monoclinic Rb2(H3PO4)(SeO4) [Pc, #7], negative charge carriers (e⁻); HSE06+SOC; thermoelectric power (TEP) at 600 K with doping of 1e+18 per cubic centimetre: -520 uV/K; thermoelectric power (TEP) at 600 K with doping of 1e+19 per cubic centimetre: -324 uV/K; thermoelectric power (TEP) at 600 K with doping of 1e+20 per cubic centimetre: -145 uV/K; thermoelectric power (TEP) at 600 K with doping of 1e+21 per cubic centimetre: -33 uV/K
NaCl-type terbium phosphide, negative charge carriers (e⁻); r²SCAN+SOC (remark: The undoped crystal's own electrons and holes change the coefficient by 10 μV/K or more up to 10²⁰ per cm³ at 300 K, up to 10²⁰ at 600 K and up to 10²¹ at 900 K, and the second set's often at heavier doping and lower temperature too. Those values hang on the overlap, and on giving electrons and holes the same relaxation time. r2SCAN can close a real gap. In the DFT code and without spin-orbit coupling, HSE06 gives these bands no gap); thermoelectric power (TEP) at 600 K with doping of 1e+18 per cubic centimetre: -8 uV/K; thermoelectric power (TEP) at 600 K with doping of 1e+19 per cubic centimetre: -9 uV/K; thermoelectric power (TEP) at 600 K with doping of 1e+20 per cubic centimetre: -11 uV/K; thermoelectric power (TEP) at 600 K with doping of 1e+21 per cubic centimetre: -27 uV/K
InGaSnF6 [P3m1], holes; r²SCAN+SOC; thermoelectric power (TEP) at 600 K with doping of 1e+18 per cubic centimetre: 801 uV/K; thermoelectric power (TEP) at 600 K with doping of 1e+19 per cubic centimetre: 603 uV/K; thermoelectric power (TEP) at 600 K with doping of 1e+20 per cubic centimetre: 404 uV/K; thermoelectric power (TEP) at 600 K with doping of 1e+21 per cubic centimetre: 206 uV/K
hexagonal KAs4O6Br [P6/mmm, #191], hole-type charge carriers; r²SCAN+SOC; thermoelectric power (TEP) at 600 K with doping of 1e+18 per cubic centimetre: 704 uV/K; thermoelectric power (TEP) at 600 K with doping of 1e+19 per cubic centimetre: 505 uV/K; thermoelectric power (TEP) at 600 K with doping of 1e+20 per cubic centimetre: 308 uV/K; thermoelectric power (TEP) at 600 K with doping of 1e+21 per cubic centimetre: 122 uV/K
hexagonal potassium diselenide [P-62m, #189], hole-type charge carriers; r²SCAN+SOC (remark: The undoped crystal's own electrons and holes change the coefficient by 10 μV/K or more up to 10¹⁹ per cm³ at 900 K, and the second set's often at heavier doping and lower temperature too. Those values, of which some even have their sign reversed, hang on the gap, and on giving electrons and holes the same relaxation time. r2SCAN usually makes a gap too narrow. HSE06 gives these bands a gap of 1.54 eV); thermoelectric power (TEP) at 600 K with doping of 1e+18 per cubic centimetre: 665 uV/K; thermoelectric power (TEP) at 600 K with doping of 1e+19 per cubic centimetre: 470 uV/K; thermoelectric power (TEP) at 600 K with doping of 1e+20 per cubic centimetre: 278 uV/K; thermoelectric power (TEP) at 600 K with doping of 1e+21 per cubic centimetre: 124 uV/K
monoclinic Bi2O2(SO4) [C2/c, #15], hole-type charge carriers; r²SCAN+SOC; thermoelectric power (TEP) at 600 K with doping of 1e+18 per cubic centimetre: 701 uV/K; thermoelectric power (TEP) at 600 K with doping of 1e+19 per cubic centimetre: 503 uV/K; thermoelectric power (TEP) at 600 K with doping of 1e+20 per cubic centimetre: 306 uV/K; thermoelectric power (TEP) at 600 K with doping of 1e+21 per cubic centimetre: 125 uV/K
orthorhombic BaP10 [Cmc2_1, #36], hole-type charge carriers; r²SCAN+SOC; thermoelectric power (TEP) at 600 K with doping of 1e+18 per cubic centimetre: 664 uV/K; thermoelectric power (TEP) at 600 K with doping of 1e+19 per cubic centimetre: 466 uV/K; thermoelectric power (TEP) at 600 K with doping of 1e+20 per cubic centimetre: 273 uV/K; thermoelectric power (TEP) at 600 K with doping of 1e+21 per cubic centimetre: 108 uV/K
rhombohedral Hf3ZrS8 [R-3m, #166], hole-type charge carriers; HSE06+SOC; thermoelectric power (TEP) at 600 K with doping of 1e+18 per cubic centimetre: 681 uV/K; thermoelectric power (TEP) at 600 K with doping of 1e+19 per cubic centimetre: 483 uV/K; thermoelectric power (TEP) at 600 K with doping of 1e+20 per cubic centimetre: 286 uV/K; thermoelectric power (TEP) at 600 K with doping of 1e+21 per cubic centimetre: 105 uV/K
trigonal Sr3TeS2 [P-3m1, #164], hole-type charge carriers; r²SCAN+SOC; thermoelectric power (TEP) at 600 K with doping of 1e+18 per cubic centimetre: 551 uV/K; thermoelectric power (TEP) at 600 K with doping of 1e+19 per cubic centimetre: 354 uV/K; thermoelectric power (TEP) at 600 K with doping of 1e+20 per cubic centimetre: 165 uV/K; thermoelectric power (TEP) at 600 K with doping of 1e+21 per cubic centimetre: 51 uV/K
monoclinic CuSe2Cl [P2_1/c, #14], hole-type charge carriers; r²SCAN+SOC (remark: The undoped crystal's own electrons and holes change the coefficient by 10 μV/K or more up to 10¹⁸ per cm³ at 600 K and up to 10¹⁹ at 900 K, and the second set's often at heavier doping and lower temperature too. Those values, of which some even have their sign reversed, hang on the gap, and on giving electrons and holes the same relaxation time. r2SCAN usually makes a gap too narrow); thermoelectric power (TEP) at 600 K with doping of 1e+18 per cubic centimetre: 537 uV/K; thermoelectric power (TEP) at 600 K with doping of 1e+19 per cubic centimetre: 528 uV/K; thermoelectric power (TEP) at 600 K with doping of 1e+20 per cubic centimetre: 334 uV/K; thermoelectric power (TEP) at 600 K with doping of 1e+21 per cubic centimetre: 152 uV/K
NbRhGe [F-43m], electrons; r²SCAN+SOC (remark: The undoped crystal's own electrons and holes change the coefficient by 10 μV/K or more up to 10¹⁸ per cm³ at 900 K, and the second set's often at heavier doping and lower temperature too. Those values hang on the gap, and on giving electrons and holes the same relaxation time. HSE06 gives these bands a gap of 1.33 eV); thermoelectric power (TEP) at 600 K with doping of 1e+18 per cubic centimetre: -522 uV/K; thermoelectric power (TEP) at 600 K with doping of 1e+19 per cubic centimetre: -326 uV/K; thermoelectric power (TEP) at 600 K with doping of 1e+20 per cubic centimetre: -150 uV/K; thermoelectric power (TEP) at 600 K with doping of 1e+21 per cubic centimetre: -49 uV/K
rhombohedral MgHfN2 [R-3m, #166], negative charge carriers (e⁻); r²SCAN+SOC; thermoelectric power (TEP) at 600 K with doping of 1e+18 per cubic centimetre: -582 uV/K; thermoelectric power (TEP) at 600 K with doping of 1e+19 per cubic centimetre: -384 uV/K; thermoelectric power (TEP) at 600 K with doping of 1e+20 per cubic centimetre: -196 uV/K; thermoelectric power (TEP) at 600 K with doping of 1e+21 per cubic centimetre: -61 uV/K
monoclinic Ru2SbAs3 [Pm, #6], hole-type charge carriers; r²SCAN+SOC (remark: The undoped crystal's own electrons and holes change the coefficient by 10 μV/K or more up to 10¹⁹ per cm³ at 600 K and up to 10²⁰ at 900 K, and the second set's often at heavier doping and lower temperature too. Those values hang on the gap, and on giving electrons and holes the same relaxation time. r2SCAN usually makes a gap too narrow. HSE06 gives these bands a gap of 0.64 eV); thermoelectric power (TEP) at 600 K with doping of 1e+18 per cubic centimetre: 108 uV/K; thermoelectric power (TEP) at 600 K with doping of 1e+19 per cubic centimetre: 301 uV/K; thermoelectric power (TEP) at 600 K with doping of 1e+20 per cubic centimetre: 273 uV/K; thermoelectric power (TEP) at 600 K with doping of 1e+21 per cubic centimetre: 120 uV/K
rhombohedral sodium stannate trihydrate [R-3, #148], hole-type charge carriers; HSE06+SOC (remark: The holes are so heavy that they may hop rather than move in bands, which the calculation assumes); thermoelectric power (TEP) at 600 K with doping of 1e+18 per cubic centimetre: 836 uV/K; thermoelectric power (TEP) at 600 K with doping of 1e+19 per cubic centimetre: 638 uV/K; thermoelectric power (TEP) at 600 K with doping of 1e+20 per cubic centimetre: 439 uV/K; thermoelectric power (TEP) at 600 K with doping of 1e+21 per cubic centimetre: 239 uV/K
tetragonal In2GaAs3 [I-4m2, #119], negative charge carriers (e⁻); HSE06+SOC; thermoelectric power (TEP) at 600 K with doping of 1e+18 per cubic centimetre: -188 uV/K; thermoelectric power (TEP) at 600 K with doping of 1e+19 per cubic centimetre: -71 uV/K
Ag2CdSnSe4 [I-42m], electrons; r²SCAN+SOC (remark: The undoped crystal's own electrons and holes change the coefficient by 10 μV/K or more up to 10¹⁸ per cm³ at 600 K and up to 10¹⁹ at 900 K, and the second set's often at heavier doping and lower temperature too. Those values hang on the gap, and on giving electrons and holes the same relaxation time. r2SCAN usually makes a gap too narrow. HSE06 gives these bands a gap of 0.65 eV); thermoelectric power (TEP) at 600 K with doping of 1e+18 per cubic centimetre: -122 uV/K; thermoelectric power (TEP) at 600 K with doping of 1e+19 per cubic centimetre: -100 uV/K
TiGeO3 [I4/m], holes; r²SCAN+U+SOC; thermoelectric power (TEP) at 600 K with doping of 1e+18 per cubic centimetre: 650 uV/K; thermoelectric power (TEP) at 600 K with doping of 1e+19 per cubic centimetre: 453 uV/K; thermoelectric power (TEP) at 600 K with doping of 1e+20 per cubic centimetre: 266 uV/K; thermoelectric power (TEP) at 600 K with doping of 1e+21 per cubic centimetre: 136 uV/K
monoclinic Y2SnTe4 [C2/m, #12], negative charge carriers (e⁻); r²SCAN+SOC (remark: The undoped crystal's own electrons and holes change the coefficient by 10 μV/K or more up to 10¹⁸ per cm³ at 600 K and up to 10¹⁹ at 900 K, and the second set's often at heavier doping and lower temperature too. Those values hang on the gap, and on giving electrons and holes the same relaxation time. r2SCAN usually makes a gap too narrow. HSE06 gives these bands a gap of 0.77 eV); thermoelectric power (TEP) at 600 K with doping of 1e+18 per cubic centimetre: -544 uV/K; thermoelectric power (TEP) at 600 K with doping of 1e+19 per cubic centimetre: -400 uV/K; thermoelectric power (TEP) at 600 K with doping of 1e+20 per cubic centimetre: -213 uV/K; thermoelectric power (TEP) at 600 K with doping of 1e+21 per cubic centimetre: -61 uV/K
hexagonal Sr3(BO3)As [P6_3/mmc, #194], negative charge carriers (e⁻); HSE06+SOC; thermoelectric power (TEP) at 600 K with doping of 1e+18 per cubic centimetre: -427 uV/K; thermoelectric power (TEP) at 600 K with doping of 1e+19 per cubic centimetre: -238 uV/K; thermoelectric power (TEP) at 600 K with doping of 1e+20 per cubic centimetre: -111 uV/K; thermoelectric power (TEP) at 600 K with doping of 1e+21 per cubic centimetre: -89 uV/K
cubic scandium fluoride [Pm-3m, #221], negative charge carriers (e⁻); r²SCAN+SOC; thermoelectric power (TEP) at 600 K with doping of 1e+18 per cubic centimetre: -816 uV/K; thermoelectric power (TEP) at 600 K with doping of 1e+19 per cubic centimetre: -617 uV/K; thermoelectric power (TEP) at 600 K with doping of 1e+20 per cubic centimetre: -419 uV/K; thermoelectric power (TEP) at 600 K with doping of 1e+21 per cubic centimetre: -222 uV/K
trigonal Ag3O [P-31m, #162], negative charge carriers (e⁻); HSE06+SOC; thermoelectric power (TEP) at 600 K with doping of 1e+18 per cubic centimetre: -97 uV/K; thermoelectric power (TEP) at 600 K with doping of 1e+19 per cubic centimetre: -104 uV/K; thermoelectric power (TEP) at 600 K with doping of 1e+20 per cubic centimetre: -122 uV/K; thermoelectric power (TEP) at 600 K with doping of 1e+21 per cubic centimetre: -33 uV/K
BaHf(PO4)2 [P-3m1], electrons; r²SCAN+SOC; thermoelectric power (TEP) at 600 K with doping of 1e+18 per cubic centimetre: -565 uV/K; thermoelectric power (TEP) at 600 K with doping of 1e+19 per cubic centimetre: -368 uV/K; thermoelectric power (TEP) at 600 K with doping of 1e+20 per cubic centimetre: -183 uV/K; thermoelectric power (TEP) at 600 K with doping of 1e+21 per cubic centimetre: -46 uV/K
hexagonal CaCuSb [P6_3/mmc, #194], hole-type charge carriers; r²SCAN+SOC (remark: The undoped crystal's own electrons and holes change the coefficient by 10 μV/K or more up to 10¹⁹ per cm³ at 300 K, up to 10²⁰ at 600 K and up to 10²⁰ at 900 K, and the second set's often at heavier doping and lower temperature too. Those values, of which some even have their sign reversed, hang on the overlap, and on giving electrons and holes the same relaxation time. r2SCAN can close a real gap. HSE06 gives these bands a gap of 0.11 eV); thermoelectric power (TEP) at 600 K with doping of 1e+18 per cubic centimetre: -24 uV/K; thermoelectric power (TEP) at 600 K with doping of 1e+19 per cubic centimetre: -13 uV/K; thermoelectric power (TEP) at 600 K with doping of 1e+20 per cubic centimetre: 60 uV/K
monoclinic PbTi(PO4)2 [C2/c, #15], hole-type charge carriers; r²SCAN+SOC; thermoelectric power (TEP) at 600 K with doping of 1e+18 per cubic centimetre: 763 uV/K; thermoelectric power (TEP) at 600 K with doping of 1e+19 per cubic centimetre: 565 uV/K; thermoelectric power (TEP) at 600 K with doping of 1e+20 per cubic centimetre: 366 uV/K; thermoelectric power (TEP) at 600 K with doping of 1e+21 per cubic centimetre: 170 uV/K
monoclinic molybdenum ditelluride [P2_1/m, #11], negative charge carriers (e⁻); r²SCAN+SOC (remark: The undoped crystal's own electrons and holes change the coefficient by 10 μV/K or more up to 10²⁰ per cm³ at 300 K, up to 10²¹ at 600 K and up to 10²¹ at 900 K, and the second set's often at heavier doping and lower temperature too. Those values hang on the overlap, and on giving electrons and holes the same relaxation time. r2SCAN can close a real gap. HSE06 gives these bands no gap); thermoelectric power (TEP) at 600 K with doping of 1e+18 per cubic centimetre: -13 uV/K; thermoelectric power (TEP) at 600 K with doping of 1e+19 per cubic centimetre: -14 uV/K; thermoelectric power (TEP) at 600 K with doping of 1e+20 per cubic centimetre: -27 uV/K; thermoelectric power (TEP) at 600 K with doping of 1e+21 per cubic centimetre: -65 uV/K
gamma-triphosphorus pentanitride, hole-type charge carriers; HSE06+SOC; thermoelectric power (TEP) at 600 K with doping of 1e+18 per cubic centimetre: 725 uV/K; thermoelectric power (TEP) at 600 K with doping of 1e+19 per cubic centimetre: 526 uV/K; thermoelectric power (TEP) at 600 K with doping of 1e+20 per cubic centimetre: 329 uV/K; thermoelectric power (TEP) at 600 K with doping of 1e+21 per cubic centimetre: 140 uV/K
ferroelectric LiNbO3 [R3c], electrons; HSE06+SOC; thermoelectric power (TEP) at 600 K with doping of 1e+18 per cubic centimetre: -814 uV/K; thermoelectric power (TEP) at 600 K with doping of 1e+19 per cubic centimetre: -616 uV/K; thermoelectric power (TEP) at 600 K with doping of 1e+20 per cubic centimetre: -418 uV/K; thermoelectric power (TEP) at 600 K with doping of 1e+21 per cubic centimetre: -225 uV/K
triclinic Ge7Si9 [P1, #1], negative charge carriers (e⁻); HSE06+SOC; thermoelectric power (TEP) at 600 K with doping of 1e+18 per cubic centimetre: -597 uV/K; thermoelectric power (TEP) at 600 K with doping of 1e+19 per cubic centimetre: -399 uV/K; thermoelectric power (TEP) at 600 K with doping of 1e+20 per cubic centimetre: -208 uV/K; thermoelectric power (TEP) at 600 K with doping of 1e+21 per cubic centimetre: -73 uV/K
orthorhombic Sr3Ga2P4 [Pnnm, #58], hole-type charge carriers; HSE06+SOC; thermoelectric power (TEP) at 600 K with doping of 1e+18 per cubic centimetre: 549 uV/K; thermoelectric power (TEP) at 600 K with doping of 1e+19 per cubic centimetre: 352 uV/K; thermoelectric power (TEP) at 600 K with doping of 1e+20 per cubic centimetre: 170 uV/K; thermoelectric power (TEP) at 600 K with doping of 1e+21 per cubic centimetre: 55 uV/K
orthorhombic Ag2ZnSnTe2S2 [Fmm2, #42], negative charge carriers (e⁻); r²SCAN+SOC (remark: The undoped crystal's own electrons and holes change the coefficient by 10 μV/K or more up to 10¹⁹ per cm³ at 300 K, up to 10²⁰ at 600 K and up to 10²⁰ at 900 K, and the second set's often at heavier doping and lower temperature too. Those values, of which some even have their sign reversed, hang on the overlap, and on giving electrons and holes the same relaxation time. r2SCAN can close a real gap. HSE06 gives these bands a gap of 0.24 eV); thermoelectric power (TEP) at 600 K with doping of 1e+18 per cubic centimetre: 9 uV/K; thermoelectric power (TEP) at 600 K with doping of 1e+19 per cubic centimetre: -7 uV/K; thermoelectric power (TEP) at 600 K with doping of 1e+20 per cubic centimetre: -93 uV/K; thermoelectric power (TEP) at 600 K with doping of 1e+21 per cubic centimetre: -56 uV/K
tetragonal Al2GeO [I-42d, #122], negative charge carriers (e⁻); r²SCAN+SOC (remark: The undoped crystal's own electrons and holes change the coefficient by 10 μV/K or more up to 10²⁰ per cm³ at 300 K, up to 10²⁰ at 600 K and up to 10²⁰ at 900 K, and the second set's often at heavier doping and lower temperature too. Those values, of which some even have their sign reversed, hang on the overlap, and on giving electrons and holes the same relaxation time. r2SCAN can close a real gap. HSE06 gives these bands no gap); thermoelectric power (TEP) at 600 K with doping of 1e+18 per cubic centimetre: 16 uV/K; thermoelectric power (TEP) at 600 K with doping of 1e+19 per cubic centimetre: 15 uV/K; thermoelectric power (TEP) at 600 K with doping of 1e+20 per cubic centimetre: 7 uV/K; thermoelectric power (TEP) at 600 K with doping of 1e+21 per cubic centimetre: -32 uV/K
orthorhombic Mg2ScO2(BO3) [Pbam, #55], hole-type charge carriers; r²SCAN+SOC; thermoelectric power (TEP) at 600 K with doping of 1e+18 per cubic centimetre: 773 uV/K; thermoelectric power (TEP) at 600 K with doping of 1e+19 per cubic centimetre: 574 uV/K; thermoelectric power (TEP) at 600 K with doping of 1e+20 per cubic centimetre: 377 uV/K; thermoelectric power (TEP) at 600 K with doping of 1e+21 per cubic centimetre: 187 uV/K